DFT results

FeNiCu2 [I-4m2] was studied in HSE, where its calculated Eg equals 0.00 eV. ordered In₀.₄Ga₀.₂Al₀.₄As [I-4m2, #119] (in the unit cell of In₂GaAl₂P₅) was studied in GW (G0W0@HSE06), where its calculated Eg equals 1.79 eV. CsZnScTe3 [Cmcm] was studied in HSE, where its calculated Eg equals 1.73 eV. Within r²SCAN+rVV10, C13H16N2O5 [P-1] is found to have a calculated Eg of 2.49 eV. C₁₅H₁₂BF₄N₃O [P-1, #2] was studied in HSE, where its calculated Eg equals 2.74 eV. Within HSE, Sr₂LaNbO₆ [C2/m, #12] is found to have a calculated Eg of 4.72 eV. Within r²SCAN, SrNiAs2 [Cmcm] is found to have a calculated Eg of 0.00 eV. Within r²SCAN+U, cobaltomenite (CoSeO₃·2H₂O) is found to have a calculated Eg of 3.70 eV. ordered Sr₀.₂₅Ca₀.₇₅Sn₃ [P4/mmm, #123] was studied in r²SCAN, where its calculated Eg equals 0.00 eV. Within HSE, In₂GaTe₂Se [Imm2, #44] is found to have a calculated Eg of 0.00 eV. Within HSE, Hg₃SnS₂F₆ [P-3m1, #164] is found to have a calculated Eg of 4.53 eV. Within HSE, NaCeMo₂O₈ [I-4, #82] is found to have a calculated Eg of 2.81 eV. Cr(SO₄)₂Cl [C2/m, #12] was studied in HSE, where its calculated Eg equals 0.00 eV. BaO₆Br₂ [C2/c, #15] was studied in r²SCAN, where its calculated Eg equals 4.88 eV. Within B1WC, BaAg2SnS4 [I222] (-3.6% uniaxial strain along [010]) is found to have a calculated Eg of 1.32 eV. When unstrained BaAg2SnS4 (orthorhombic, I222) is measured, the band gap is 1.88 eV (single crystal). zinc-blende Si₀.₅Ge₀.₅ was studied in HSE, where its calculated Eg equals 1.09 eV. Experimentally, Si0.5Ge0.5 (alloy, amorphous) has an optical gap of 1.43 eV (film, hydrogenated a-Si,Ge:H, about 50 at.% Ge, magnetron sputtered, Tauc plot). PbBrF [P4/nmm, #129] was studied in BEEF-vdW, where its calculated Eg equals 2.84 eV. LaSb₃O₉ [P2₁/m, #11] was studied in r²SCAN, where its calculated Eg equals 2.32 eV. MgO [Pm-3m, #221] (P = 12 GPa) was studied in HSE, where its calculated Eg equals 4.96 eV. In the lab, MgO (Fm-3m) at ambient pressure shows a band gap of 7.6 eV. the Ag₈Al₃ (100) surface [C2/m, #12] (film 8.8 angstroms in thickness) was studied in MS1, where its calculated Eg equals 0.00 eV. IrAsP [P21] was studied in r²SCAN, where its calculated Eg equals 0.81 eV. Within HSE, C₁₁H₁₆Cl₂N₂OPdS [P-1, #2] is found to have a calculated Eg of 3.52 eV. Within HSE, PbSe₃ [P2₁/m, #11] is found to have a calculated Eg of 0.48 eV. Sr₂YFe₃O₉ [P-3m1, #164] was studied in TM, where its calculated Eg equals 0.00 eV.